Calculated properties

When SnAlCuSe4 (I-4) (calculated at 300 K) is calculated with r2SCAN+rVV10, the κ_lat is 5.1 W/(m K), the lattice thermal conductivity κ_pure of isotopically pure material is 5.2 W/(m K), the lattice contribution to the thermal conductivity with 100 nm grains is 2.5 W/(m K), the lattice thermal diffusivity (D_lat) is 3.2 mm²/s, the C_V/V is 1.58 MJ/(m³ K) and the heat-capacity-weighted anharmonic phonon linewidth as a percentage of frequency is 1.3.